Simulation summary

According to HSE06, beta-Ge3N4 (P63/m) has a calculated direct gap E_g,dir of 3.837 eV.
According to r²SCAN, ZnGa2Se4 (zinc gallium selenide) (Fd-3m, No. 227) has a conduction-band effective mass of 0.07 m0.
According to r²SCAN, Mg1 O4 Rh2 (Pnma, No. 62) has a number of electrons in occupied 4d states per Rh atom of 7.3, an occupied Rh 4d band center relative to the valence band maximum of -2.41 eV, a number of electrons in occupied 2p states per O atom of 5.0 and an occupied O 2p band center relative to the valence band maximum of -4.69 eV.
At the r²SCAN+rVV10 level, a (1 1 1) slab of rock salt lead telluride (top layer half a layer of Pb, then Te) shows a surface energy of 0.5 J/m2.
According to r²SCAN, Cr1 N2 Zn1 (Pna21, No. 33) has an elastic modulus c44 of 66.1 GPa, an elastic modulus c55 of 60.7 GPa and an elastic modulus c66 of 72.6 GPa.
According to r²SCAN + spin-orbit coupling, holes in AgScMo2O8 (P-3m1) (remark: The holes are so heavy that they may hop rather than move in bands, which the calculation assumes) has a thermopower at 300 K for a doping level of 1e+18 cm⁻³ of 833 μV K⁻¹, a thermopower at 300 K for a doping level of 1e+19 cm⁻³ of 635 μV K⁻¹, a thermopower at 300 K for a doping level of 1e+20 cm⁻³ of 436 μV K⁻¹ and a thermopower at 300 K for a doping level of 1e+21 cm⁻³ of 234 μV K⁻¹.
According to r²SCAN+rVV10, In3AsSe3 (Pmn21) (at 300 K) has a lattice component of thermal conductivity (κ_l) of 2.4 W m⁻¹ K⁻¹, a lattice thermal conductivity κ_pure of isotopically pure material of 2.4 W m⁻¹ K⁻¹, a κ_lat (grain size 100 nm) of 1.8 W m⁻¹ K⁻¹, a thermal diffusivity of the lattice of 1.8 mm²/s, a ρc_v of 1.36 MJ/(m³ K) and a heat-capacity-weighted anharmonic linewidth-to-frequency ratio in percent of 1.7.
According to r²SCAN, Hf1 Ir12 Sc3 (P4/mmm, No. 123) has a reflectivity at 450 nm of 43 %, a reflectivity at 550 nm of 63 %, a reflectivity at 633 nm of 64 % and a reflectivity at 650 nm of 63 %.
According to r²SCAN, a (0001) slab of Ag1 Lu1 Sn1 (P-62m, No. 189) (top layer Lu3Sn, then Ag3Sn2 and, on the other side, top layer Ag3Sn2, then Lu3Sn) has an average surface energy of the two slab faces of 1.40 J/m2 and a directionally averaged mean tensile surface stress f of 1.5 N/m.
According to HSE06, as a correction to r²SCAN, a (0001) slab of Ba4 Nb2 O9 (P63/m, No. 176) has a depth of the HSE06 conduction band minimum below the vacuum level of -1.06 eV and a HSE06 E_vac − E_VBM at the most stable surface of 4.16 eV.
At the r²SCAN level, Be1 O3 Zn2 (Imm2, No. 44) (evaluated at temperature T = 600 K) shows a lattice thermal conductivity along the a axis within a single 100 nm grain of 9.0 W m⁻¹ K⁻¹, a lattice thermal conductivity along the b axis within a single 100 nm grain of 6.2 W m⁻¹ K⁻¹ and a lattice thermal conductivity along the c axis within a single 100 nm grain of 5.8 W m⁻¹ K⁻¹.
At the PBEsol level, Cu2 Hg1 Se1 Si1 Te3 (Cm, No. 8) (-1.2% uniaxial deformation along [100]) shows a cell volume per atom of 26 Å3/atom.
At the r²SCAN0 level, calcium-ferrite-type CaGa2O4 (Pnma, No. 62) shows a calculated bandgap energy of 6.6 eV.
According to PBEsol, Bi1 La1 Na2 S4 (P2/m, No. 10) has a bulk modulus K of 42 GPa.
According to r²SCAN, Ir1 O6 Pt2 (Pnnm, No. 58) has a cell volume per atom of 11 Å3/atom.
At the r²SCAN level, Cu1 La2 S4 (P21/c, No. 14) shows a shear modulus of elasticity of 30.5 GPa, an elastic modulus of 79.2 GPa, a Poisson's ratio σ of 0.30, a volumetric mass density of 5.02 g cm⁻³, a B of 63.5 GPa and an A^U of 0.44.
According to r²SCAN, Al1 La4 Zn3 (R-3m, No. 166) has a number of electrons in occupied 5d states per La atom of 2.6, an occupied La 5d band center relative to the Fermi level of -1.61 eV, a number of electrons in occupied 4f states per La atom of 0.2, an occupied La 4f band center relative to the Fermi level of -0.94 eV, a number of electrons in occupied 3d states per Zn atom of 9.9 and an occupied Zn 3d band center relative to the Fermi level of -7.20 eV.
According to r²SCAN with HSE06 band edges, a Nb/InAlP2(110) Schottky junction (remark: this method failed a lab check: a barrier's change between two contacts on one III–V crystal; this method failed a lab check: a barrier's change between two nitrides or other such compounds on Si or Ge) has an n-type SBH of 1.15 eV and a p-type SBH of 1.09 eV.
At the r²SCAN+D3(BJ)-ATM level, CuAu-ordered In0.5Ga0.5P (P-4m2, No. 115) shows a ΔH_mix relative to InP (F-43m) and GaP (F-43m) of 28.48 meV/atom.
According to r²SCAN, C1 Co1 Fe1 Ge2 Y2 (Cm, No. 8) has a closest Fe–C contact distance of 1.77 Å, a closest Co–C contact distance of 1.78 Å, a closest Co–Ge contact distance of 2.36 Å, a closest Fe–Ge contact distance of 2.36 Å and a closest Y–C contact distance of 2.59 Å.
According to r²SCAN+rVV10 and r²SCAN, Al2 Ba1 S2 Se2 (Cccm, No. 66) has a frequency ω of the strongest infrared-active mode of 377 1/cm, an integrated IR intensity (strongest peak) of 992 km/mol, a total infrared absorption intensity of 2364 km/mol and a maximum polar-mode LO frequency ω_LO of 483 1/cm.
According to r²SCAN, La2PdPtCu (P21/m) has a ΔE_f of -0.8 eV per atom.
At the r²SCAN level, In1 Nb1 O8 Te2 (Pca21, No. 29) shows an In RMS displacement per axis at 0 K of 0.036 Å, a Nb RMS displacement per axis at 0 K of 0.033 Å, a Te RMS displacement per axis at 0 K of 0.033 Å and an O RMS displacement per axis at 0 K of 0.060 Å.
According to r²SCAN, Ag1 Al2 (Pmmn, No. 59) has a bare plasma frequency ω_pl of 8.31 eV, an rms electron group velocity at E_F of 12.0 ×10⁵ m/s, a resistivity–mean free path product (ρλ) of 9.12 ×10⁻¹⁶ Ω m², a minimum plasma energy ħω_p of 7.67 eV, a highest plasma frequency ω_p in any direction of 9.08 eV and a ρλ product along the best axis of 7.76 ×10⁻¹⁶ Ω m².